Computed values

Within HSE06+D3, LiO2Cl (Cmcm) (at 3 GPa) is found to have a calculated direct band gap of 5.266 eV.
Pu2NiO8 (C2/m) was studied in HSE06, where its calculated direct gap Eg^dir equals 2.48 eV.